Calculated properties

When HoMn6Sn6 (P6/mmm) is calculated with r²SCAN, the largest sphere-integrated spin magnetic moment (4f moments omitted) is 3.64 Bohr magnetons and the altermagnetic stabilisation energy, min E_other − min E_AM is -82 meV per magnetic atom.